DFT results

At the DFT-PBEsol level, RuTe2 (space group Pa-3) shows a D_calc of 9.131 g/cc, a ⟨d_NN⟩ of 2.637 Å, a lattice parameter a of 6.376 Å and a mean bond length between the Te site and its 4 nearest neighbours of 2.686 Å. In the lab, RuTe2 (Pa-3) shows a density of 9.066 g/cm³ (pyrite) and a = 6.373 Å (pyrite type (C2)).
At the DFT-PBE level, Li2BN2 (space group I4/mmm) shows a D_calc of 1.40 g/cc, a formation energy ΔE_cp relative to the most competing phases of 373 meV atom⁻¹, a cohesive energy per atom of 4.47 eV/atom and a N(E_F) of 0.45 per eV per atom.
At the r²SCAN+rVV10 level, trigonal InCu3I6 (space group #162) shows a D_calc of 5.55 g/cc, a formation energy ΔE_cp relative to the most competing phases of 45 meV atom⁻¹ and a cohesive energy per atom of 2.69 eV/atom.
According to DFT-r2SCAN, hexagonal CuPt4K (space group #187) has a D_calc of 13.57 g/cc, a cohesive energy per atom of 4.73 eV/atom and a N(E_F) of 0.60 per eV per atom.
At the r²SCAN+rVV10 level, tetragonal Cu6BaP2 (space group #123) shows a D_calc of 6.80 g/cc, a formation energy ΔE_cp relative to the most competing phases of 3 meV atom⁻¹, a cohesive energy per atom of 4.17 eV/atom and a N(E_F) of 0.30 per eV per atom.
According to r²SCAN+rVV10, triclinic Au4Tl3Te3 (space group #2) has a D_calc of 10.38 g/cc, a formation energy ΔE_cp relative to the most competing phases of 19 meV atom⁻¹, a cohesive energy per atom of 3.15 eV/atom and a N(E_F) of 0.20 per eV per atom.
According to DFT-r2SCAN, orthorhombic Ga3Fe6Mn3Ge2 (space group #25) has a D_calc of 7.89 g/cc, a formation energy ΔE_cp relative to the most competing phases of 38 meV atom⁻¹, a cohesive energy per atom of 3.97 eV/atom and a N(E_F) of 0.43 per eV per atom.
According to DFT-PBE, Lu2O2(SO4) (space group C2/c) has a D_calc of 7.60 g/cc, a formation energy ΔE_cp relative to the most competing phases of 35 meV atom⁻¹ and a cohesive energy per atom of 5.95 eV/atom.
At the DFT-r2SCAN level, hexagonal Ir6ScP4 (space group #174) shows a D_calc of 13.74 g/cc, a formation energy ΔE_cp relative to the most competing phases of 90 meV atom⁻¹, a cohesive energy per atom of 6.15 eV/atom and a N(E_F) of 0.39 per eV per atom.
At the DFT-r2SCAN level, YbYH3 (space group Fd-3m) shows a D_calc of 6.24 g/cc, a cohesive energy per atom of 3.25 eV/atom and a N(E_F) of 0.679 per eV per atom.
According to r²SCAN+rVV10, tetragonal NiThAsN (space group #129) has a D_calc of 9.30 g/cc, a formation energy ΔE_cp relative to the most competing phases of -119 meV atom⁻¹, a cohesive energy per atom of 6.10 eV/atom and a N(E_F) of 0.38 per eV per atom.
According to DFT-PBEsol, cubic Mg3Ge (space group #225) has a D_calc of 2.93 g/cc and a N(E_F) of 0.38 per eV per atom.
According to r²SCAN+rVV10, K2RuBr6 (space group C2/m) has a D_calc of 4.14 g/cc, a formation energy ΔE_cp relative to the most competing phases of -59 meV atom⁻¹ and a cohesive energy per atom of 3.07 eV/atom.
At the DFT-PBE level, Ba2IrB (space group P21/c) shows a D_calc of 6.50 g/cc, a formation energy ΔE_cp relative to the most competing phases of 51 meV atom⁻¹, a cohesive energy per atom of 4.61 eV/atom and a N(E_F) of 1.02 per eV per atom.
According to r²SCAN+U, rhombohedral MnCdO2 (space group #166) has a D_calc of 6.90 g/cc.
At the DFT-r2SCAN level, cubic KRb2BF6 (space group #225) shows a D_calc of 3.84 g/cc, a formation energy ΔE_cp relative to the most competing phases of 291 meV atom⁻¹ and a cohesive energy per atom of 4.18 eV/atom.
According to DFT-r2SCAN, Ni2Pd2Be (space group I4/mmm) has a D_calc of 9.61 g/cc, a formation energy ΔE_cp relative to the most competing phases of 72 meV atom⁻¹, a cohesive energy per atom of 4.49 eV/atom and a N(E_F) of 0.55 per eV per atom.
According to DFT-PBEsol, perovskite TaKO3 (+1.5% biaxial strain parallel to (001)) has a D_calc of 6.835 g/cc, a ⟨d_NN⟩ of 2.171 Å, a shortest center-to-vertex distance in the Ta coordination polyhedron of 1.985 Å, a distance from Ta to its farthest first-shell neighbor of 2.025 Å and an ε_⊥ (normal to the (001) plane) of -0.494 %. Measurements on unstrained TaKO3 (cubic perovskite, Pm-3m) find a density of 7.012 g/cm³.
According to DFT-r2SCAN, cubic YTlCs2I6 (space group #225) has a D_calc of 4.26 g/cc, a formation energy ΔE_cp relative to the most competing phases of 30 meV atom⁻¹ and a cohesive energy per atom of 3.04 eV/atom.
At the r²SCAN+U level, SrV2O5 (space group Pmmn) shows a D_calc of 4.19 g/cc and a formation energy ΔE_cp relative to the most competing phases of -2 meV atom⁻¹.
At the DFT-r2SCAN level, Tl4MoO5 (space group R3c) shows a D_calc of 6.25 g/cc and a cohesive energy per atom of 4.12 eV/atom.
At the r²SCAN+rVV10 level, CoI2 (space group R-3m) shows a D_calc of 5.65 g/cc and a cohesive energy per atom of 2.88 eV/atom. Measurements on CoI2 (P-3m1) find a density of 5.6 g/cm³ and a cohesive energy of 2.52 eV per atom (heats of formation).
At the DFT-r2SCAN level, monoclinic Nb21HoO54 (space group #3) shows a D_calc of 4.67 g/cc and a formation energy ΔE_cp relative to the most competing phases of 24 meV atom⁻¹.
According to DFT-r2SCAN, tetragonal BeNa3H5 (space group #140) has a D_calc of 1.40 g/cc, a formation energy ΔE_cp relative to the most competing phases of 2 meV atom⁻¹ and a cohesive energy per atom of 2.38 eV/atom.
At the r²SCAN+U level, tetragonal Cr5Cs9O12Cl12 (space group #87) shows a D_calc of 3.11 g/cc and a formation energy ΔE_cp relative to the most competing phases of 73 meV atom⁻¹.
At the DFT-r2SCAN level, Dy2TeS2 (space group P-3m1) shows a D_calc of 6.49 g/cc and a formation energy ΔE_cp relative to the most competing phases of 19 meV atom⁻¹.
At the DFT-PBEsol level, hexagonal Zn5Li4Si3 (space group #187) shows a D_calc of 4.18 g/cc and a N(E_F) of 0.23 per eV per atom.
At the DFT-r2SCAN level, orthorhombic Nb4LaNaO12 (space group #25) shows a D_calc of 5.01 g/cc and a cohesive energy per atom of 6.63 eV/atom.
According to DFT-r2SCAN, orthorhombic K2GeAs2 (space group #72) has a D_calc of 3.23 g/cc, a formation energy ΔE_cp relative to the most competing phases of -39 meV atom⁻¹ and a cohesive energy per atom of 2.78 eV/atom.
At the r²SCAN+rVV10 level, hexagonal PtBaAs (space group #194) shows a D_calc of 8.80 g/cc, a cohesive energy per atom of 4.92 eV/atom and a N(E_F) of 0.785 per eV per atom.
At the r²SCAN+rVV10 level, monoclinic Li2Si4O9 (space group #3) shows a D_calc of 2.14 g/cc and a cohesive energy per atom of 6.10 eV/atom.
According to DFT-r2SCAN, orthorhombic PtSiS (space group #29) has a D_calc of 8.65 g/cc, a formation energy ΔE_cp relative to the most competing phases of -66 meV atom⁻¹ and a cohesive energy per atom of 5.26 eV/atom.